Cu4MnSe4 (I-42m)
functional: PBEsol+SOC
net spin moment: 0.3 μB/atom

Sr4Ta2O9 (P63/m, hexagonal), n-type carriers
functional: r2SCAN + spin-orbit coupling
600 K Seebeck coefficient when doped to 1e+18 carriers per cubic centimeter: -628 μV/K
600 K Seebeck coefficient when doped to 1e+19 carriers per cubic centimeter: -431 μV/K
600 K Seebeck coefficient when doped to 1e+20 carriers per cubic centimeter: -242 μV/K
600 K Seebeck coefficient when doped to 1e+21 carriers per cubic centimeter: -93 μV/K

zinc-blende cadmium telluride, nearest-neighbor As_Te–v_Te pair
functional: r²SCAN
remark: the host may rearrange around As_Te–v_Te(-1)
metastable acceptor ionization energy (−/0): 0.50 eV

CoRh2Ga4 (R-3m)
functional: r²SCAN
formation energy: -0.5 eV/atom

ordered ZnS0.5Se0.5 (P3m1, trigonal), +2.25% uniaxial strain along [0001]
functional: Stillinger-Weber (force field)
ΔE vs. the undeformed cell: 3.780 meV atom⁻¹
σ_uniaxial (tensile > 0): 2.413 GPa

zirconium carbide/cadmium telluride (001) metal-semiconductor junction
functional: r2SCAN with HSE06 band edges
remark: this method failed a lab check: a barrier's change between two contacts on one III–V crystal; this method failed a lab check: a barrier's change between two nitrides or other such compounds on Si or Ge
φ_Bn: 0.04 eV
φ_Bp: 1.21 eV

ZrTa3S8 (Pmma)
functional: vdW-DF-cx
net spin moment: 0.0 μB/atom

BiO2 (C2/c), (100) surface, ending in half a plane of Bi over O, from the bulk band edges
functional: HSE06
VBM depth below vacuum: 6.2 eV

KLuCr2O8 (P-3m1, trigonal)
functional: HSE06
computed minimum direct band gap: 3.97 eV
bandgap calculated with spin–orbit coupling (SOC): 3.95 eV

BeP2 (P21/c)
functional: r2SCAN + spin-orbit coupling
intrinsic conductivity per unit relaxation time (σ/τ) along the best-conducting principal axis at T = 600 K: 0.00015 ×10¹⁸ per Ω m s
intrinsic conductivity per unit relaxation time (σ/τ) along the best-conducting principal axis at T = 900 K: 0.014 ×10¹⁸ per Ω m s
electrical conductivity divided by relaxation time (undoped, second-best conducting axis, 600 K): 4.4e-05 ×10¹⁸ per Ω m s
electrical conductivity divided by relaxation time (undoped, second-best conducting axis, 900 K): 0.0036 ×10¹⁸ per Ω m s
undoped conductivity-to-relaxation-time ratio in the third most conductive principal direction at 600 K: 1.4e-05 ×10¹⁸ per Ω m s
undoped conductivity-to-relaxation-time ratio in the third most conductive principal direction at 900 K: 0.0013 ×10¹⁸ per Ω m s

Y2Zn7Al (P-4m2, tetragonal)
functional: r²SCAN
average partial charge on yttrium by Bader partitioning: 1.69 e
average partial charge on zinc by Bader partitioning: -0.61 e
average partial charge on aluminum by Bader partitioning: 0.91 e

ordered Zr0.25Ti0.25Hf0.5O2 (C222, orthorhombic)
functional: PET-MAD-S 1.6 (machine-learned potential)
mean atomic volume: 13 Å3/atom

Sc4HfZr3N8 (R-3m)
functional: r²SCAN
magnitude of C_Q(Zr): 1.87 MHz
position of the highest-frequency peak in the zirconium NQR spectrum: 0.498 MHz

CaMg2Rh (Pnma, orthorhombic), (0 1 0) surface plane, 3.9 Å film
functional: r²SCAN
work function: 3.2 eV

CuAu4Al2 (R-3m, rhombohedral)
functional: r²SCAN
L* value: 86
a* value: 9
CIELAB b* (+ yellow, − blue): 6
colour coordinate C* (CIELAB): 11

Cu11Al9 (C2/m, monoclinic)
functional: r²SCAN
formation energy: -0.2 eV/atom